Calculated properties

formula	symmetry	functional	remark	result
lithium calcium silicate (Li2CaSiO4)	I-42m	r2SCAN+U	-	magnetic moment per formula unit 0.00 μB
MnFe2	Fmmm	DFT (PBEsol)	another spin order may be lower	total magnetic moment 4.88 μB per formula unit
Na2HoF5	C222	DFT (r2SCAN)	4f moments left out	total spin moment per formula unit 0.00 μB
Ni8Si	I4/mmm	DFT (r2SCAN)	-	net moment 3.93 μB/formula unit
Ta7O16(BO3)	Pm	hybrid DFT (HSE06)	-	total magnetic moment 0.00 μB per formula unit
NbV4Fe5	P4/mmm	MS1	-	magnetic moment 2.42 μB per formula unit
Ga2N	P3m1	DFT (r2SCAN)	-	magnetic moment 0.00 μB/formula unit
Rb2Co3S4	Fmmm	DFT (r2SCAN)	another spin order may be lower	magnetic moment 3.00 μB/formula unit